DFT results

SCAN predicts that IrIn₂ in No. 225 has a conventional cell volume (Z = 4) of 250.1 Å³. HSE06+D3 gives GeNH₆F in No. 160 a volume of the conventional unit cell (hexagonal axes, 27 atoms) of 281.8 Å³. PBEsol predicts that NbWGe₂Si₂ in No. 12 has a volume of the unit cell of 175.6 Å³ and a number of formula units Z of 2. RPBE+D3 gives Cd₃HgS₄ in No. 215 a unit cell volume of 206.3 Å³, a number of formula units Z of 1 and a volume per atom of 25.79 Å³. PBE gives rock-salt KBr in Fm-3m a unit cell volume of 301.2 Å³ and a number of atoms in the cell of 8. r2SCAN gives YPd₇P₂ in No. 139 a cell volume (20 atoms) of 320.0 Å³ and a volume per atom of 16.00 Å³. r2SCAN gives Si₃H₄ in No. 122 a volume of the conventional unit cell (28 atoms) of 434.6 Å³. vdW-DF predicts that GaBN₂ in No. 25 has a unit cell volume of 212.6 Å³ and a number of atoms in the cell of 16. r²SCAN+rVV10 predicts that Li₂Ca₃Sb₄ in No. 14 has a volume of the conventional unit cell of 480.1 Å³ and a number of formula units Z of 2. r²SCAN+rVV10 gives Pb₂Sc₅Hf₂N₆ in No. 194 a volume of the unit cell (30 atoms) of 430.5 Å³. PBE predicts that Ba₃V₂S₈ in No. 166 has a unit-cell volume (hexagonal axes) of 1037 Å³, a number of atoms in the cell of 39 and a volume per atom of 26.58 Å³. r2SCAN gives Ti₃MoAl₂ in No. 123 a conventional cell volume of 96.49 Å³, a number of formula units Z of 1 and a volume per atom of 16.08 Å³.